Simulation summary

When LaMo6Se4S4 (P1) is calculated with r2SCAN, the conventional cell volume (15 atoms) is 301.5 Å³.
We ran LDA on PdTaF6 (Fm-3m) and found that its conventional cell volume is 585.4 Å³ and its number of formula units Z is 4.
We ran PET-OMat-S (machine-learned potential) on CdPbSeTe (P3m1) and found that its conventional cell volume is 304.3 Å³ and its number of formula units Z is 2.
When Cd3HgZn2Te3Se3 (Cm) is calculated with PBEsol, the conventional cell volume is 697.2 Å³ and the number of formula units Z is 2.
When SbSe (Pbcm) is calculated with r2SCAN+rVV10, the conventional cell volume is 460.8 Å³, the number of atoms in the cell is 16 and the volume per atom is 28.80 Å³.
We ran r2SCAN on ZrTi2TaN4 (R3m) and found that its conventional cell volume (hexagonal axes) is 249.7 Å³ and its number of formula units Z is 3.
We ran MACE-MPA-0 (machine-learned potential) on W2Nb (P-3m1) and found that its conventional cell volume is 50.11 Å³, its number of formula units Z is 1 and its volume per atom is 16.70 Å³.
We ran PBE+D3(BJ) on Mo2SSe2Te (Cm) and found that its conventional cell volume (24 atoms) is 483.1 Å³ and its volume per atom is 20.13 Å³.